Computed values

Compound & Symmetry & Method & Result \\
\hline
CaCo2As2 & I4/mmm, #139 & r2SCAN & unit cell volume 162.0 Å³; number of atoms in the cell 10 \\
15R-ZnS & R3m & rVV10 & volume of the conventional unit cell (hexagonal axes) 610.1 Å³; number of formula units Z 15; volume per atom 20.34 Å³ \\
Sr15PdGe16O48 & Imm2, #44 & r2SCANh & volume of the conventional unit cell 1742 Å³; number of formula units Z 2 \\
half-Heusler TiPtSn & F-43m & r2SCAN & unit cell volume 237.5 Å³; number of formula units Z 4 \\
Mg2MoO5 & C2/c, #15 & r2SCAN & cell volume (64 atoms) 698.2 Å³ \\
AlGa3P2As2 & P-1, #2 & PBEsol & unit-cell volume 347.6 Å³; number of formula units Z 2 \\
Co3Ga2Al & P4/mmm, #123 & r2SCAN & cell volume 68.45 Å³; number of formula units Z 1 \\
GaAl4Sb5 & I-4m2 & LDA & cell volume 572.3 Å³; number of formula units Z 2 \\
CuAl3 & Pm-3m, #221 & EAM (force field) & cell volume (Z = 1) 54.86 Å³ \\
Na4SeS5 & Cm, #8 & PET-OMat-S+D3(BJ) (machine-learned potential) & volume of the conventional unit cell 412.6 Å³; number of formula units Z 2 \\
ideal beta-cristobalite GeO2 & - & rigid-ion Morse (force field) & cell volume (24 atoms) 499.2 Å³ \\
Ti3Re8Al & P3m1, #156 & PET-OMat-S (machine-learned potential) & unit cell volume (12 atoms) 196.4 Å³ \\
Li5AuCu4 & Cmmm, #65 & r2SCAN & unit cell volume 266.5 Å³; number of atoms in the cell 20 \\
ZrTiO3 & Ibca, #73 & r2SCAN+U & volume of the conventional unit cell (80 atoms) 995.2 Å³ \\
Al6WO12 & P-1, #2 & HSE06 & unit cell volume 172.5 Å³; number of formula units Z 1 \\
Sn3Si5GeC3 & Cm, #8 & HISS+SOC & unit-cell volume (Z = 2) 427.2 Å³ \\
tetragonal scheelite BiVO4 & - & TM & unit cell volume (Z = 4) 305.9 Å³ \\
Ba2SrAl2N4 & P21/c, #14 & r2SCAN & unit-cell volume (Z = 4) 615.2 Å³; volume per atom 17.09 Å³ \\
Bi2IrO5(O2) & P1, #1 & r2SCAN+rVV10 & conventional cell volume (20 atoms) 251.6 Å³ \\
HfSnS4 & Cmmm, #65 & PBEsol & unit cell volume 270.5 Å³; number of formula units Z 2 \\
AgCu2Sn2 & C2/m & PET-OMAD-S (machine-learned potential) & cell volume (10 atoms) 175.4 Å³; volume per atom 17.54 Å³ \\
ScPd8Ag2 & C2/m & r2SCAN & conventional cell volume 343.4 Å³; number of formula units Z 2; volume per atom 15.61 Å³ \\
Hf4IrAu & P4/mmm, #123 & HSE06 & unit cell volume 118.0 Å³; number of atoms in the cell 6 \\
Ta8GaP3 & P422, #89 & PBEsol & cell volume V 186.6 Å³; number of formula units Z 1 \\